First-principles data

compound; space group; functional; result
Sc₂Zn₃; Cmcm, no. 63; DFT (r2SCAN); "volume of the conventional unit cell 358.6 Å³; number of atoms in the cell 20"
HgBe2Te3; I-4m2; r2SCAN+rVV10; volume of the conventional unit cell (Z = 2) 313.2 Å³